Simulation summary

Q: What does phonons alone in r²SCAN, at 300 K give for rhombohedral Y2AsS (R-3m, rhombohedral)?
A: The mean free path of electrons at 300 K is 9.8 nm and the phonon-limited resistivity at 300 K is 17.63 μΩ cm.

Task: estimate the phonons alone in r²SCAN, at 300 K result for tetragonal CoNiSi4 (P4/mmm, tetragonal).
Answer: mean free path of electrons at 300 K 23.7 nm and phonon-limited resistivity at 300 K in r2SCAN, with any correction for spin-orbit coupling 6.35 μΩ cm